Computed values

tetragonal AgSbF₄ (P4/mmm, tetragonal)
functional: HSE06
unit cell volume: 89.07 Å³
number of atoms in the cell: 6
volume per atom: 14.85 Å³